Simulation summary

According to PBEsol+DMFT, Ba3NiO4 in R-3c (-1% uniaxial strain along [0001]) has a largest paramagnetic-state d-shell local moment at long times of 1.883 μB and a maximum instantaneous local moment of a d shell of 1.926 μB.

According to r²SCAN+U, LiCr$_{2}$(PO$_{4}$)$_{3}$ in Cc has a Bader partial charge averaged over Li sites of 0.93 e, a Bader partial charge averaged over Cr sites of 2.21 e, a Bader partial charge averaged over P sites of 3.91 e and a Bader partial charge averaged over O sites of -1.42 e.